DFT results

- VNi4Al5 [P4/mmm]: r2SCAN bulk modulus 155 GPa
- Sc3Ni8In [R3m]: r2SCAN bulk modulus 159 GPa